First-principles data

At the PBE level, monoclinic HfTiMo2Si4 [Pm, monoclinic] shows a cell volume (8 atoms) of 121.7 Å³ and a volume per atom of 15.21 Å³.
At the r2SCAN level, trigonal CsSmMo2O8 [P-3m1, trigonal] shows a unit-cell volume (Z = 1) of 263.8 Å³.
According to r2SCAN, trigonal cerium oxyselenide (Ce2O2Se) [P-3m1, trigonal] has a unit cell volume of 99.80 Å³ and a number of formula units Z of 1.
At the PBEsol level, orthorhombic Cs2Ni3Te4 [Fmmm, orthorhombic] shows a volume of the conventional unit cell (36 atoms) of 1087 Å³.
At the r2SCAN+SOC level, TiZr8 [P6/mmm] shows a unit cell volume of 201.3 Å³, a number of atoms in the cell of 9 and a volume per atom of 22.37 Å³.
At the r2SCAN level, tetragonal KIrPbH6 [P4/nmm, tetragonal] shows a conventional cell volume (Z = 2) of 235.4 Å³ and a volume per atom of 13.08 Å³.
According to r2SCAN, B31 rhodium germanide has a cell volume V (8 atoms) of 120.9 Å³ and a volume per atom of 15.11 Å³.
According to r2SCAN, tetragonal Mg2ZrTi [P4mm, tetragonal] has a volume of the conventional unit cell of 85.30 Å³ and a number of formula units Z of 1.